Calculated properties

hexagonal InP in P6$_{3}$/mmc, no. 194
functional: DFT-r2SCAN
unit cell volume: 84.35 Å³
number of formula units Z: 2

trigonal Al$_{10}$TaNb in P312, no. 149
functional: DFT-PBEsol
unit cell volume: 192.0 Å³
number of formula units Z: 1

CdTe
functional: DFT (LDA)
unit cell volume (8 atoms): 265.6 Å³
volume per atom: 33.20 Å³

Sr2Ir4CuSb3 in P-4m2
functional: DFT-PBEsol
unit cell volume: 205.3 Å³
number of atoms in the cell: 10